Computed values

We ran DFT-PBEsol on LaVO4 [P4/nbm] and found that its conventional cell volume is 156.9 Å³ and its number of formula units Z is 2.
We ran MACE-MPA-0 (machine-learned potential) on Cu3GeS4 [#121] and found that its unit cell volume (Z = 2) is 294.4 Å³.
We ran DFT (r2SCAN) on SrIrAs [#198] and found that its cell volume V (Z = 4) is 279.8 Å³ and its volume per atom is 23.32 Å³.
When Mo3WTi2C6 [#164] is calculated with DFT-PBEsol, the cell volume V (12 atoms) is 120.6 Å³.
We ran DFT (r2SCAN) on TiTa2Si2B4 [#71] and found that its cell volume (Z = 2) is 189.9 Å³ and its volume per atom is 10.55 Å³.
We ran DFT-PBEsol on Ga2Al3N2As3 [#8] and found that its cell volume V is 344.8 Å³, its number of formula units Z is 2 and its volume per atom is 17.24 Å³.
When Ge5Si [#44] is calculated with DFT-PBEsol, the unit cell volume (Z = 2) is 267.4 Å³.
When Sc2InAlO6 [P-6m2] is calculated with DFT-PBEsol, the cell volume V is 116.3 Å³ and the number of formula units Z is 1.